Task: estimate the r2SCAN+rVV10 result for Tl$_4$TeSe$_5$ (No. 87).
Answer: magnetic moment 0.00 μB per formula unit